Calculated properties

Crystal; Symmetry; Method; Result
YGaN2; #115; LDA; volume of the unit cell (Z = 1) 56.27 Å³
LaMo6Se8; R-3; r2SCAN+rVV10; "volume of the unit cell (hexagonal axes) 941.0 Å³; number of atoms in the cell 45"
yttrium fluoride; #194; r2SCAN; volume of the unit cell (Z = 2) 92.32 Å³
CdSb2TiS6; #146; PBEsol+U; volume of the unit cell (hexagonal axes, Z = 3) 666.6 Å³
NbCr2C2; #63; r2SCAN; "volume of the unit cell (Z = 4) 219.4 Å³; volume per atom 10.97 Å³"
W3Mo; #65; PBE; "volume of the unit cell 128.4 Å³; number of formula units Z 2"
GaNbO4; Pnc2; optPBE-vdW; "volume of the unit cell 132.5 Å³; number of formula units Z 2"
TaW3C2; P63/mmc; PET-OMat-S (machine-learned potential); "volume of the unit cell (Z = 2) 156.1 Å³; volume per atom 13.01 Å³"
TaCuAl2; I4/mmm; PET-OMat-S (machine-learned potential); "volume of the unit cell (Z = 2) 123.8 Å³; volume per atom 15.48 Å³"
RbBaTiNbO6; #99; r2SCAN+rVV10; volume of the unit cell (Z = 1) 131.9 Å³
PbGeCSi; #160; PET-OMat-S (machine-learned potential); "volume of the unit cell (hexagonal axes, 12 atoms) 245.4 Å³; volume per atom 20.45 Å³"
BaAg2ZrO4; C2/m; PBEsol; "volume of the unit cell (Z = 2) 285.4 Å³; volume per atom 17.84 Å³"